Compound & Space group & Method & Result \\
\hline
tetragonal CuAuLi$_{8}$ & I4$_{1}$/a, tetragonal & GGA-PBEsol & volume of the unit cell (Z = 4) 633.7 Å³ \\
hexagonal Ta$_{5}$As$_{2}$P$_{3}$ & P$\bar{6}$m2, hexagonal & r²SCAN & volume of the unit cell (10 atoms) 164.0 Å³; volume per atom 16.40 Å³ \\
tetragonal CaBGeO & P4/nmm, tetragonal & GGA-PBEsol & volume of the unit cell (Z = 2) 111.1 Å³; volume per atom 13.89 Å³ \\
orthorhombic In$_{2}$GaNAs$_{2}$ & Imm2, orthorhombic & GGA-PBE & volume of the unit cell 269.0 Å³; number of atoms in the cell 12; volume per atom 22.41 Å³ \\
TaNbW8Mo2 & Cm & r²SCAN & volume of the unit cell 387.3 Å³; number of atoms in the cell 24; volume per atom 16.14 Å³ \\
cubic Mg$_{2}$Ru$_{2}$O$_{7}$ & Fd$\bar{3}$m, cubic & SevenNet-0 (machine-learned potential) & volume of the unit cell (88 atoms) 995.9 Å³; volume per atom 11.32 Å³ \\
4H-Ag & P63/mmc & PET-OMat-S (machine-learned potential) & volume of the unit cell (4 atoms) 71.33 Å³ \\
tetragonal Rb$_{2}$SnCl$_{4}$I$_{2}$ & I4/mmm, tetragonal & GGA-PBEsol & volume of the unit cell 603.4 Å³; number of atoms in the cell 18; volume per atom 33.52 Å³ \\
tetragonal Sc$_{4}$ZrCu$_{5}$ & P4/mmm, tetragonal & GGA-PBEsol & volume of the unit cell (10 atoms) 165.8 Å³ \\
orthorhombic La$_{3}$ReO$_{8}$ & Cmcm, orthorhombic & r²SCAN & volume of the unit cell 674.9 Å³; number of formula units Z 4; volume per atom 14.06 Å³ \\
HfNb2MoO6 & R3 & GGA-PBEsol & volume of the unit cell (hexagonal axes, 30 atoms) 343.6 Å³ \\
monoclinic Si$_{3}$CO$_{8}$ & C2, monoclinic & GGA-PBEsol & volume of the unit cell (Z = 2) 280.9 Å³ \\
orthorhombic hafnium trialuminide & Fmmm, orthorhombic & GGA-PBE & volume of the unit cell (Z = 8) 550.0 Å³ \\
InVO4 & Cmcm & HSE06+D3 & volume of the unit cell (24 atoms) 316.8 Å³ \\
cubic dimagnesium germanide & - & PET-MAD-S 1.6+D3(BJ) (machine-learned potential) & volume of the unit cell (12 atoms) 253.1 Å³ \\
rhombohedral Y$_{2}$CoCrO$_{6}$ & R$\bar{3}$, rhombohedral & HSE & volume of the unit cell (hexagonal axes) 313.3 Å³; number of atoms in the cell 30 \\
cubic Nb$_{6}$CdIn & Pm$\bar{3}$, cubic & TPSS & volume of the unit cell (8 atoms) 149.1 Å³ \\
hexagonal boron nitride & P$\bar{6}$m2, hexagonal & vdW-DF-cx & volume of the unit cell (4 atoms) 34.89 Å³ \\
tetragonal In$_{4}$AlP$_{4}$Sb & I$\bar{4}$m2, tetragonal & GGA-PBEsol & volume of the unit cell 517.9 Å³; number of formula units Z 2 \\
YTi4N5 & Immm & r²SCAN & volume of the unit cell (20 atoms) 209.0 Å³ \\
tetragonal Cs$_{2}$MgSnSe$_{4}$ & I$\bar{4}$2m, tetragonal & GGA-PBEsol & volume of the unit cell (Z = 2) 512.1 Å³ \\
tetragonal WMoSn & I4/mmm, tetragonal & r²SCAN & volume of the unit cell 224.2 Å³; number of formula units Z 4 \\
RbScTe2 & R-3m & r²SCAN & volume of the unit cell (hexagonal axes) 411.8 Å³; number of formula units Z 3 \\
monoclinic Rb$_{2}$SiOS$_{2}$ & C2/m, monoclinic & r2SCAN+rVV10 & volume of the unit cell (Z = 4) 635.8 Å³ \\